Computed values

Calculations on In2Sn3S7 [P21/m] with HSE06+SOC yield an electrical conductivity per relaxation time σ/τ of the undoped material in its most conductive direction at 600 K of 0.00053 ×10¹⁸ per Ω m s, an electrical conductivity per relaxation time σ/τ of the undoped material in its most conductive direction at 900 K of 0.026 ×10¹⁸ per Ω m s, a second-largest principal value of intrinsic σ/τ at 600 K of 0.00029 ×10¹⁸ per Ω m s, a second-largest principal value of intrinsic σ/τ at 900 K of 0.011 ×10¹⁸ per Ω m s, an undoped σ/τ along the least conducting axis at 600 K of 0.00021 ×10¹⁸ per Ω m s and an undoped σ/τ along the least conducting axis at 900 K of 0.0077 ×10¹⁸ per Ω m s.
With r²SCAN, we obtain for SmOs2B2 [Fddd] a mean Sm Bader volume of 17.6 Å3, a mean Os Bader volume of 19.2 Å3 and a mean B Bader volume of 9.1 Å3.
With r²SCAN, we obtain for the (102) surface of Be4Te3Se [I-42m, no. 121] (remark: on (102), C next to Be, H to Be and Te) a r²SCAN barrier height E_b for dissociative chemisorption of gaseous CH4 of 1.513 eV, a r2SCAN activation energy for dissociation of adsorbed CH4 of 1.58 eV and an E_TS(CH4 dissociation, r²SCAN) of 1.51 eV.
Calculations on Ba2Au3Zn4Ge [P-4m2] with BEEF-vdW yield a density of states within about 0.4 eV of the Fermi energy of 0.467 states/eV per atom.
Calculations on LuPd2Ge [Pnma, no. 62] with r²SCAN yield a magnitude of C_Q(Pd) of 76.3 MHz, a highest ν_NQR(Pd) of 21.5 MHz, an EFG V_zz (Ge) of 5.21 ×10²¹ V/m², an electric field gradient asymmetry η at the germanium nucleus of 0.45, a magnitude of C_Q(Ge) of 24.7 MHz and a highest ν_NQR(Ge) of 4.04 MHz.
Calculations on TiPo [P63/mmc] with r2SCAN+SOC yield a density of states within about 0.2 eV of the Fermi energy of 0.772 states/eV per atom and a mean Fermi velocity ⟨v_F⟩ of 1.955 10⁵ m/s.
With SevenNet-0 (machine-learned potential), we obtain for ScMnPt2 [P4/mmm, no. 123] (under biaxial strain of -2.4% in the (001) plane) a volume per atom of 16.1 Å³ per atom.
With r2SCAN+rVV10 with HSE06 band edges, we obtain for the TiO2 (110) [P4_2/mnm]/SrAu2O4 (112) interface a VBM of TiO2 relative to SrAu2O4 of -1.27 eV and a CBM of TiO2 relative to SrAu2O4 of -1.02 eV.
Calculations on C20H15Br2NO [P-1, no. 2] with r2SCAN+rVV10 yield a magnitude of C_Q(N) of 2.73 MHz and a highest ν_NQR(N) of 2.72 MHz.
With r2SCAN+rVV10, we obtain for InVTe2O8 [P21/c] a magnitude of C_Q(V) of 3.37 MHz and a highest ν_NQR(V) of 0.647 MHz.
With r2SCAN+rVV10, we obtain for Ba5RhI5 [C2/m] a resistivity–mean free path product along the worst axis of 487 ×10⁻¹⁶ Ω m².
With HSE06+SOC, we obtain for p-type conduction in Ba2HfSe4 [I4/mmm, no. 139] a maximum power factor per unit relaxation time (PF/τ) at room temperature of 20 ×10¹⁰ W/(m K² s), a maximum power factor per unit relaxation time (PF/τ) at 600 K of 44 ×10¹⁰ W/(m K² s) and a maximum power factor per unit relaxation time (PF/τ) at 900 K of 53 ×10¹⁰ W/(m K² s).